{"compound": "Cs4Li4Se3S", "space_group": "Cm", "method": "HSE06", "unit-cell volume [Å³]": 919.6, "number of atoms in the cell": 24}
{"compound": "Sn4Ge3C", "space_group": "P-43m", "method": "SevenNet-0 (machine-learned potential)", "unit-cell volume (8 atoms) [Å³]": 206.8}
{"compound": "Sr3Pd8Au", "space_group": "R-3m", "method": "r2SCAN", "unit-cell volume (hexagonal axes, Z = 3) [Å³]": 706.3, "volume per atom [Å³]": 19.62}
{"compound": "WRuIr2", "space_group": "Cmcm", "method": "r2SCAN", "unit-cell volume [Å³]": 228.4, "number of formula units Z": 4, "volume per atom [Å³]": 14.27}
{"compound": "YScMnNiIr", "space_group": "P21/c", "method": "r2SCAN", "unit-cell volume [Å³]": 364.0, "number of formula units Z": 4}
{"compound": "chalcostibite CuSbS2", "method": "PBEsol", "unit-cell volume [Å³]": 320.0, "number of atoms in the cell": 16}
{"compound": "Y6Au2Se", "space_group": "P21/c", "method": "r2SCAN", "unit-cell volume (Z = 2) [Å³]": 504.2}
{"compound": "TiRuFeGe", "space_group": "F-43m", "method": "revTPSS", "unit-cell volume [Å³]": 202.8, "number of formula units Z": 4}
{"compound": "MgSi2", "space_group": "R-3m", "method": "SevenNet-0 (machine-learned potential)", "unit-cell volume (hexagonal axes, 9 atoms) [Å³]": 174.8, "volume per atom [Å³]": 19.42}
{"compound": "TaAs", "space_group": "Fdd2", "method": "PBE", "unit-cell volume (16 atoms) [Å³]": 282.2, "volume per atom [Å³]": 17.64}
{"compound": "NdFe2Si2", "space_group": "I4/mmm", "method": "r2SCAN", "unit-cell volume (Z = 2) [Å³]": 165.1, "volume per atom [Å³]": 16.51}
{"compound": "K2HgSiSe4", "space_group": "I-42m", "method": "HSE06", "unit-cell volume [Å³]": 450.0, "number of atoms in the cell": 16}
{"compound": "Y4GaAlN6", "space_group": "C2/m", "method": "PBEsol", "unit-cell volume [Å³]": 304.8, "number of formula units Z": 2, "volume per atom [Å³]": 12.70}
{"compound": "HfW2S8", "space_group": "P-3m1", "method": "rev-vdW-DF2", "unit-cell volume [Å³]": 275.6, "number of formula units Z": 1}
{"compound": "W4GaB4", "space_group": "Immm", "method": "PBEsol", "unit-cell volume [Å³]": 192.4, "number of atoms in the cell": 18, "volume per atom [Å³]": 10.69}
{"compound": "AgCd2AlS4", "space_group": "I-42m", "method": "SevenNet-0 (machine-learned potential)", "unit-cell volume (16 atoms) [Å³]": 384.0}
{"compound": "BaGeTeO6", "space_group": "P-31c", "method": "r2SCAN", "unit-cell volume [Å³]": 264.4, "number of formula units Z": 2}
{"compound": "pyrochlore Ca2Sb2O7", "method": "r2SCAN", "unit-cell volume (88 atoms) [Å³]": 1109}
{"compound": "GeSc2S4", "space_group": "Cmme", "method": "r2SCAN", "unit-cell volume (Z = 4) [Å³]": 577.8}
{"compound": "Zn4InGaO7", "space_group": "P63/mmc", "method": "r2SCAN", "unit-cell volume (Z = 2) [Å³]": 305.8, "volume per atom [Å³]": 11.76}
{"compound": "AlB2-type ScB2", "method": "revTPSS", "unit-cell volume (3 atoms) [Å³]": 29.67}
{"compound": "BaZrS3", "space_group": "I4/mcm", "method": "PET-MAD-S 1.6 (machine-learned potential)", "unit-cell volume (20 atoms) [Å³]": 501.1}
{"compound": "GdBrCl2", "space_group": "Cm", "method": "r2SCAN+rVV10", "unit-cell volume [Å³]": 523.0, "number of atoms in the cell": 16}
{"compound": "Nb3SeS5", "space_group": "R3", "method": "optPBE-vdW", "unit-cell volume (hexagonal axes, 27 atoms) [Å³]": 556.5}